Formula; Functional; Remark; Result
fergusonite GdNbO₄ (110) covered by cubic BaSe (100); r2SCAN+rVV10; -; "work of separation W_sep 0.84 J m⁻²; shortest nearest-neighbour distance across the interface 2.72 Å; interface dipole Δ 0.52 eV"
tetragonal ThOSe (001) covered by cubic NaCl (100), lattice match 2; r2SCAN+rVV10; -; "work of separation W_sep 0.196 J m⁻²; shortest nearest-neighbour distance across the interface 3.38 Å; interface dipole Δ -0.162 eV"
cubic TaC (100) covered by fcc Au (100); r2SCAN+rVV10; -; "work of separation W_sep 1.87 J m⁻²; shortest nearest-neighbour distance across the interface 2.29 Å; ΔΦ (film relative to the substrate) 1.49 eV"
TaN (101̄0) [P6̄m2] covered by monoclinic Ni₃Sn₄ (001); r2SCAN+rVV10; -; "work of separation W_sep 1.97 J m⁻²; shortest nearest-neighbour distance across the interface 1.93 Å; ΔΦ (film relative to the substrate) -1.03 eV"
tetragonal PdSe (100) covered by tetragonal TaO₂ (110); r2SCAN+rVV10; this method failed a lab check: work of separation; work of separation W_sep 1.29 J m⁻²
Fm-3m ThN(100) on Fm-3m InTe(111); r2SCAN+rVV10; -; "work of separation W_sep 1.71 J m⁻²; shortest nearest-neighbour distance across the interface 3.07 Å; ΔΦ (film relative to the substrate) -2.61 eV"
fcc Ac (100) covered by tetragonal PaAs₂ (001); r2SCAN+rVV10; -; "work of separation W_sep 1.69 J m⁻²; shortest nearest-neighbour distance across the interface 3.27 Å; ΔΦ (film relative to the substrate) 1.93 eV"
zinc-blende AlSb (111)A covered by hexagonal Ni₃N (0001), lattice match 3; r2SCAN+rVV10; this method failed a lab check: work of separation; work of separation W_sep 2.50 J m⁻²
wurtz-stannite AgCd₂GaS₄ (100) covered by trigonal Sc₂C (011̄1); r2SCAN+rVV10; this method failed a lab check: work of separation; work of separation W_sep 2.41 J m⁻²
tetragonal Cu₂WS₄ (001) covered by L12 Ni₃Si (100); r2SCAN+rVV10; this method failed a lab check: work of separation; work of separation W_sep 2.01 J m⁻²
P4/mbm RbAlF4(001) on I41/a CaWO4(001); r2SCAN+rVV10; -; "work of separation W_sep 0.197 J m⁻²; shortest nearest-neighbour distance across the interface 3.04 Å; interface dipole Δ -0.270 eV"
cubic PbS (100) covered by monoclinic As₂Te₃ (100); r2SCAN+rVV10; -; "work of separation W_sep 0.260 J m⁻²; shortest nearest-neighbour distance across the interface 3.26 Å; interface dipole Δ 0.0912 eV"
Fm-3m Al(111) on P-6m2 WC(10-10); r2SCAN+rVV10; -; "work of separation W_sep 3.77 J m⁻²; shortest nearest-neighbour distance across the interface 2.00 Å; ΔΦ (film relative to the substrate) -1.36 eV"
P63/mmc Ti(0001) on C2/m Ga4GeO8(20-1); r2SCAN+rVV10; this method failed a lab check: work of separation; work of separation W_sep 3.96 J m⁻²
P-6m2 WN(10-12) on Pm-3m BaMoO3(100); r2SCAN+rVV10; -; "work of separation W_sep 3.86 J m⁻²; shortest nearest-neighbour distance across the interface 1.96 Å; ΔΦ (film relative to the substrate) 1.15 eV"
TiO2-ended BaTiO₃ (001)/Sn (100) interface; r2SCAN+rVV10; this method failed a lab check: a work of adhesion's change between two substrates; "work of separation W_sep 0.70 J m⁻²; work of adhesion W_ad (at most 2γ_metal) 0.70 J m⁻²; equilibrium contact angle 79 °"
hexagonal GaN (101̄0) covered by orthorhombic ZnGeN₂ (100); r2SCAN+rVV10; -; "work of separation W_sep 3.99 J m⁻²; shortest nearest-neighbour distance across the interface 1.89 Å; interface dipole Δ 0.166 eV"
Pnma Ni2Si(100) on Pnma Ni2Ge(100); r2SCAN+rVV10; -; "work of separation W_sep 4.03 J m⁻²; shortest nearest-neighbour distance across the interface 2.28 Å; ΔΦ (film relative to the substrate) -0.0813 eV"
hexagonal Ta₂GaC (0001) covered by fcc Al (111); r2SCAN+rVV10; -; "work of separation W_sep 3.97 J m⁻²; shortest nearest-neighbour distance across the interface 2.65 Å; ΔΦ (film relative to the substrate) -1.00 eV"
rock-salt MgO (100) covered by rhombohedral Ti₈C₅ (011̄2); r2SCAN+rVV10; this method failed a lab check: work of separation; work of separation W_sep 2.43 J m⁻²
C2/c Bi2Se3O10(100) on P-4m2 Si3Ge(110) [diamond structure (100)]; r2SCAN+rVV10; -; "work of separation W_sep 1.84 J m⁻²; shortest nearest-neighbour distance across the interface 1.57 Å; interface dipole Δ 2.68 eV"
Ti-ended Ti₂SC (0001)/Au (001) interface; r2SCAN+rVV10; -; "work of separation W_sep 4.30 J m⁻²; work of adhesion W_ad (at most 2γ_metal) 2.79 J m⁻²; equilibrium contact angle 0 °; equilibrium interfacial distance d_0 2.17 Å"
P63/mmc MoS2(0001) on I-42d AgAlS2(101); r2SCAN+rVV10; -; "work of separation W_sep 0.311 J m⁻²; shortest nearest-neighbour distance across the interface 2.72 Å; interface dipole Δ -0.316 eV"
cubic RbI (100) covered by fcc Pt (100); r2SCAN+rVV10; this method failed a lab check: work of separation; work of separation W_sep 0.78 J m⁻²
cubic ZnAl₂O₄ (110) covered by tetragonal WSi₂ (001); r2SCAN+rVV10; this method failed a lab check: work of separation; work of separation W_sep 1.80 J m⁻²
kesterite Cu₂ZnGeTe₄ (001) covered by tetragonal BiOF (001); r2SCAN+rVV10; -; "work of separation W_sep 0.44 J m⁻²; shortest nearest-neighbour distance across the interface 1.93 Å"
I4/mmm Ba2ZrS4(001) on I41/amd ThSiO4(110); r2SCAN+rVV10; -; "work of separation W_sep 0.602 J m⁻²; shortest nearest-neighbour distance across the interface 2.58 Å; interface dipole Δ -0.903 eV"
trigonal CaMg₂As₂ (101̄1) covered by cubic CaSe (100), lattice match 2; r2SCAN+rVV10; -; "work of separation W_sep 0.706 J m⁻²; shortest nearest-neighbour distance across the interface 2.58 Å; interface dipole Δ -0.180 eV"
monoclinic PbTi₃O₇ (001) covered by cubic BaO (100); r2SCAN+rVV10; -; "work of separation W_sep 1.82 J m⁻²; shortest nearest-neighbour distance across the interface 1.78 Å; interface dipole Δ -2.86 eV"
Pm-3m TmIn3(110) on Fm-3m Ir2P(110); r2SCAN+rVV10; -; "work of separation W_sep 3.12 J m⁻²; shortest nearest-neighbour distance across the interface 2.78 Å; ΔΦ (film relative to the substrate) -1.59 eV"
P-31m SrSb2O6(11-20) on Pnma GeS(100); r2SCAN+rVV10; -; "work of separation W_sep 0.60 J m⁻²; shortest nearest-neighbour distance across the interface 1.70 Å; interface dipole Δ 0.29 eV"
SnSe (100) [Pnma] covered by tetragonal CdZnTe₂ (100) [zincblende (110)]; r2SCAN+rVV10; -; "work of separation W_sep 0.29 J m⁻²; shortest nearest-neighbour distance across the interface 3.23 Å; interface dipole Δ 0.34 eV"